Computed values

[r²SCAN] Nb₃N₂ (space group R3̄c, no. 167): superconducting energy gap = 1.2 meV, superconducting gap spread = 19 %, London penetration length = 66 nm, SC coherence length (ξ) = 36 nm, phonon-enhanced Sommerfeld coefficient = 11 mJ/(K² mol of formula units), N(EF) for both spins = 0.54 per eV per atom
[r²SCAN] La₂Rh₂In (space group P4/mbm, no. 127): superconducting energy gap = 0.80 meV, superconducting gap spread = 32 %, London penetration length = 99 nm, SC coherence length (ξ) = 46 nm, phonon-enhanced Sommerfeld coefficient = 13 mJ/(K² mol of formula units), N(EF) for both spins = 0.58 per eV per atom
[PBEsol + spin-orbit coupling] Pt₃Sn₄ (space group R3̄m, no. 166): superconducting energy gap = 0.064 meV, London penetration length = 42 nm, SC coherence length (ξ) = 1900 nm, phonon-enhanced Sommerfeld coefficient = 8.4 mJ/(K² mol of formula units), N(EF) for both spins = 0.35 per eV per atom, plasma frequency ωp = 5.7 eV
[r²SCAN] Ta3W (space group P4/mmm): superconducting energy gap = 0.61 meV, superconducting gap spread = 39 %, London penetration length = 31 nm, SC coherence length (ξ) = 140 nm, phonon-enhanced Sommerfeld coefficient = 16 mJ/(K² mol of formula units), N(EF) for both spins = 0.99 per eV per atom
[PBEsol + spin-orbit coupling] Nb₂MoSn (space group P4₂/mmc, no. 131): superconducting energy gap = 0.096 meV, London penetration length = 110 nm, SC coherence length (ξ) = 410 nm, phonon-enhanced Sommerfeld coefficient = 6.5 mJ/(K² mol of formula units), N(EF) for both spins = 0.48 per eV per atom, plasma frequency ωp = 2.2 eV